According to DFT-LDA, a two-dimensional (2D) nanosheet of nickelous bromide (NiBr$_{2}$) in R-3m (2-layer slab) has a cleaving energy of 0.2 J/m^2.
At the DFT-LDA level, antifluorite dirubidium telluride in Fm-3m (uniaxial [001] strain of -2%) shows a strain energy of 1.125 meV atom⁻¹ and a uniaxial normal stress (compression negative) of -0.321 GPa.
According to PET-OMat-S (machine-learned potential), Sn$_{2}$FeMn$_{5}$ in Amm2 has a wavenumber of the lowest-lying optical phonon at the Brillouin zone centre (negative if imaginary) of 94.89 cm^-1.
According to r2SCAN meta-GGA, ScNbGe in Pnma (remark: the magnetic order is undecided) has a maximum local moment m$_{max}$ of 0.18 μB, a magnetization of 0.12 T, an absolute value of the spin polarization at E$_{F}$ of 13 % and an energy of the lowest non-ferromagnetic order relative to the ferromagnetic state of 3 meV per magnetic atom.
At the PBEsol level, Si: the Si(001) surface with 1 C, 1 Ge and 1 H added, structure 8a86c4 shows a ΔE vs. initial structure of -4.38 eV.
At the LAK level, β′-AgMg shows a density of states within about 0.2 eV of the Fermi energy of 0.278 states/eV per atom, a mean carrier speed at the Fermi energy of 13.21 10⁵ m/s, an isotropic shear modulus μ (Hill approximation) of 27.87 GPa, a Hill Young's modulus E$_{H}$ of 72.32 GPa, a C11 of 74.97 GPa and a C12 of 51.79 GPa. As measured, AgMg (Pm-3m) has a C11 of 85 GPa and a C12 of 57.65 GPa (beta', single crystal, 200 K).
According to DFT (PBE), Ta$_{2}$BaKO$_{6}$ in Fm-3m has a calculated energy gap of 0.0 eV.
According to r2SCAN meta-GGA, CsNiScTe3 in Cmcm has a formation energy from the elements of -1.0 eV atom⁻¹.